IrSeSO8 in Cm, no. 8 / r²SCAN+D3(BJ) / reflectivity at 589 nm 14.62 % / refractive index at 589 nm 2.179 / 589 nm extinction coefficient 0.320 / refractive index at 193 nm 1.747 / 193 nm extinction coefficient 0.770